Computed values

According to PET-OMAD-S (machine-learned potential), orthorhombic HfPdSi (#62) has a linear CTE α_avg (300 K) of 8.877 ×10⁻⁶ K⁻¹, a Grüneisen constant γ at 300 K of 1.841, a heat capacity at constant pressure (300 K) of 69.21 J/(mol K) and a standard entropy at 298.15 K of 91.05 J/(mol K). At the DFT (r2SCAN) level, tetragonal AsLuO4 (#141) shows a linear CTE α_avg (300 K) of 3.979 ×10⁻⁶ K⁻¹, a Grüneisen constant γ at 300 K of 0.745, a heat capacity at constant pressure (300 K) of 110.04 J/(mol K) and a standard entropy at 298.15 K of 116.28 J/(mol K).